rhombohedral BaGaRh₂ in R3̄m, rhombohedral | r²SCAN | Bader volume averaged over Ba sites 29.6 Å^3 | Bader volume averaged over Rh sites 23.1 Å^3 | Bader volume averaged over Ga sites 19.2 Å^3
orthorhombic IrMnP in Pnma, orthorhombic | r²SCAN | Bader volume averaged over Mn sites 10.4 Å^3 | Bader volume averaged over Ir sites 17.3 Å^3 | Bader volume averaged over P sites 13.6 Å^3
BiGaTe in Cm | r²SCAN+rVV10 | Bader volume averaged over Bi sites 43.0 Å^3 | Bader volume averaged over Ga sites 20.2 Å^3 | Bader volume averaged over Te sites 41.4 Å^3
Zr2Pt2Bi in P4/mbm | r²SCAN | Bader volume averaged over Zr sites 13.9 Å^3 | Bader volume averaged over Pt sites 24.1 Å^3 | Bader volume averaged over Bi sites 26.3 Å^3
Ca(SeH)I in P63mc | r²SCAN+rVV10 | Bader volume averaged over Ca sites 14.6 Å^3 | Bader volume averaged over H sites 7.7 Å^3 | Bader volume averaged over Se sites 39.8 Å^3 | Bader volume averaged over I sites 52.7 Å^3
orthorhombic CrS₆Y₃ in Pnnm, orthorhombic | r²SCAN | Bader volume averaged over Y sites 14.1 Å^3 | Bader volume averaged over Cr sites 10.0 Å^3 | Bader volume averaged over S sites 24.7 Å^3
tetragonal Ir₃NiP₄Y₂ in P4̄m2, tetragonal | r²SCAN | Bader volume averaged over Y sites 14.3 Å^3 | Bader volume averaged over Ni sites 12.6 Å^3 | Bader volume averaged over Ir sites 19.2 Å^3 | Bader volume averaged over P sites 14.9 Å^3
tetragonal Co₂YZn₄ in I4/mmm, tetragonal | r²SCAN | Bader volume averaged over Y sites 14.6 Å^3 | Bader volume averaged over Co sites 14.0 Å^3 | Bader volume averaged over Zn sites 15.0 Å^3
orthorhombic LaMg₂Y₂ in Cmcm, orthorhombic | r²SCAN | Bader volume averaged over La sites 32.9 Å^3 | Bader volume averaged over Y sites 27.7 Å^3 | Bader volume averaged over Mg sites 31.3 Å^3
triclinic C₁₉H₁₇BrO₂ in P1̄, triclinic | r²SCAN+rVV10 | Bader volume averaged over C sites 10.1 Å^3 | Bader volume averaged over H sites 6.6 Å^3 | Bader volume averaged over O sites 16.2 Å^3 | Bader volume averaged over Br sites 34.4 Å^3
orthorhombic Ba₃O₉WY₂ in Immm, orthorhombic | r²SCAN | Bader volume averaged over Ba sites 23.7 Å^3 | Bader volume averaged over Y sites 11.8 Å^3 | Bader volume averaged over W sites 8.6 Å^3 | Bader volume averaged over O sites 14.4 Å^3
trigonal Rh₃Si₂ in P3̄m1, trigonal | r²SCAN | Bader volume averaged over Rh sites 16.7 Å^3 | Bader volume averaged over Si sites 9.4 Å^3
tetragonal B₂CNdNi₂ in I4/mmm, tetragonal | r²SCAN | Bader volume averaged over Nd sites 16.6 Å^3 | Bader volume averaged over Ni sites 12.0 Å^3 | Bader volume averaged over B sites 6.6 Å^3 | Bader volume averaged over C sites 13.7 Å^3
monoclinic AgBiSnTe₃ in P2₁/m, monoclinic | r²SCAN+rVV10 | Bader volume averaged over Ag sites 20.1 Å^3 | Bader volume averaged over Bi sites 26.4 Å^3 | Bader volume averaged over Sn sites 26.2 Å^3 | Bader volume averaged over Te sites 37.4 Å^3
Sm3Co2Ge3 in Cmcm | r²SCAN | Bader volume averaged over Sm sites 19.4 Å^3 | Bader volume averaged over Co sites 16.5 Å^3 | Bader volume averaged over Ge sites 23.2 Å^3
Sr6RhPd2 in P21/c | r²SCAN | Bader volume averaged over Sr sites 28.5 Å^3 | Bader volume averaged over Rh sites 44.5 Å^3 | Bader volume averaged over Pd sites 51.2 Å^3
Ti4AlGe6Si in I-4m2 | r²SCAN | Bader volume averaged over Ti sites 10.6 Å^3 | Bader volume averaged over Al sites 10.3 Å^3 | Bader volume averaged over Ge sites 19.7 Å^3 | Bader volume averaged over Si sites 16.9 Å^3
Ti3PdZn2 in Pmmm | r²SCAN | Bader volume averaged over Ti sites 11.7 Å^3 | Bader volume averaged over Pd sites 21.1 Å^3 | Bader volume averaged over Zn sites 18.0 Å^3
tetragonal AgAl₅Te₈ in P4̄2m, tetragonal | r²SCAN+rVV10 | Bader volume averaged over Ag sites 24.7 Å^3 | Bader volume averaged over Al sites 8.8 Å^3 | Bader volume averaged over Te sites 45.8 Å^3
monoclinic Nb₂O₃ in C2/c, monoclinic | r²SCAN | Bader volume averaged over Nb sites 11.3 Å^3 | Bader volume averaged over O sites 11.3 Å^3
orthorhombic NiPt₄Ta in Cmmm, orthorhombic | r²SCAN | Bader volume averaged over Ta sites 11.4 Å^3 | Bader volume averaged over Ni sites 10.5 Å^3 | Bader volume averaged over Pt sites 16.8 Å^3
Y3Au2Ge4 in C2/m | r²SCAN | Bader volume averaged over Y sites 16.1 Å^3 | Bader volume averaged over Au sites 26.9 Å^3 | Bader volume averaged over Ge sites 22.5 Å^3
monoclinic InSe₆Sn₅ in C2/m, monoclinic | r²SCAN+rVV10 | Bader volume averaged over In sites 22.2 Å^3 | Bader volume averaged over Sn sites 23.3 Å^3 | Bader volume averaged over Se sites 29.8 Å^3
trigonal CsF₆GeTl in P312, trigonal | r²SCAN | Bader volume averaged over Cs sites 39.2 Å^3 | Bader volume averaged over Tl sites 32.4 Å^3 | Bader volume averaged over Ge sites 5.5 Å^3 | Bader volume averaged over F sites 16.8 Å^3
triclinic C₈H₆F₃N₅O₂ in P1̄, triclinic | r²SCAN+rVV10 | Bader volume averaged over C sites 8.2 Å^3 | Bader volume averaged over H sites 4.3 Å^3 | Bader volume averaged over O sites 17.3 Å^3 | Bader volume averaged over N sites 13.4 Å^3 | Bader volume averaged over F sites 14.5 Å^3
hexagonal CaClLiO in P6₃mc, hexagonal | r²SCAN | Bader volume averaged over Li sites 3.4 Å^3 | Bader volume averaged over Ca sites 13.1 Å^3 | Bader volume averaged over O sites 20.7 Å^3 | Bader volume averaged over Cl sites 31.4 Å^3
tetragonal Ge₄Ni₄Sr in I4/m, tetragonal | r²SCAN | Bader volume averaged over Sr sites 20.0 Å^3 | Bader volume averaged over Ni sites 15.5 Å^3 | Bader volume averaged over Ge sites 16.7 Å^3
monoclinic Ca₃Ni₂Si₄ in C2/m, monoclinic | r²SCAN | Bader volume averaged over Ca sites 13.9 Å^3 | Bader volume averaged over Ni sites 20.8 Å^3 | Bader volume averaged over Si sites 23.5 Å^3
monoclinic C₂H₆P₂S₆ in P2₁/c, monoclinic | r²SCAN+rVV10 | Bader volume averaged over C sites 10.6 Å^3 | Bader volume averaged over H sites 6.1 Å^3 | Bader volume averaged over P sites 10.4 Å^3 | Bader volume averaged over S sites 28.7 Å^3
monoclinic CoIr₃Ni₂ in C2/m, monoclinic | r²SCAN | Bader volume averaged over Co sites 10.0 Å^3 | Bader volume averaged over Ni sites 10.4 Å^3 | Bader volume averaged over Ir sites 15.3 Å^3
cubic Br₆Cl₂MnNa₆ in Fm3̄m, cubic | r²SCAN+U+rVV10 | Bader volume averaged over Na sites 9.3 Å^3 | Bader volume averaged over Mn sites 12.4 Å^3 | Bader volume averaged over Br sites 39.8 Å^3 | Bader volume averaged over Cl sites 36.4 Å^3
cubic CdNa₂Pb in F4̄3m, cubic | r²SCAN | Bader volume averaged over Na sites 10.4 Å^3 | Bader volume averaged over Cd sites 33.5 Å^3 | Bader volume averaged over Pb sites 45.8 Å^3